1. LaBiRu<sub>2</sub>O<sub>6</sub> [R3, rhombohedral]: PBE unit-cell volume (hexagonal axes, Z = 3) 378.1 Å³, volume per atom 12.60 Å³
2. FeNiP6 [C2/m]: PBE unit-cell volume (32 atoms) 467.2 Å³, volume per atom 14.60 Å³
3. In<sub>3</sub>C<sub>2</sub>F [Pnma, orthorhombic]: r2SCAN unit-cell volume (Z = 4) 534.0 Å³, volume per atom 22.25 Å³
4. Sc<sub>2</sub>InN<sub>3</sub> [Immm, orthorhombic]: PBEsol unit-cell volume (Z = 2) 140.0 Å³
5. TlInCl3 [R3]: SevenNet-0 (machine-learned potential) unit-cell volume (hexagonal axes, 30 atoms) 999.9 Å³, volume per atom 33.33 Å³
6. MnCoP [Pnma]: PBEsol unit-cell volume (Z = 4) 130.0 Å³
7. defect chalcopyrite cadmium gallium selenide: PBE unit-cell volume (14 atoms) 378.0 Å³
8. Ni3Sn [Pmmn]: PBEsol unit-cell volume (Z = 2) 99.42 Å³, volume per atom 12.43 Å³
9. Ca<sub>3</sub>PF<sub>3</sub> [P2<sub>1</sub>/m, monoclinic]: PBEsol unit-cell volume (14 atoms) 283.3 Å³, volume per atom 20.24 Å³
10. tetragonal TbNi4As2 [P4_2/mnm, no. 136]: r2SCAN unit-cell volume 194.5 Å³, number of formula units Z 2
11. Sr2Ca5Ir3N10 [P4mm]: r2SCAN unit-cell volume 319.2 Å³, number of formula units Z 1
12. Ni<sub>2</sub>AuAg [P2/m, monoclinic]: MACE-MPA-0 (machine-learned potential) unit-cell volume (Z = 1) 58.39 Å³, volume per atom 14.60 Å³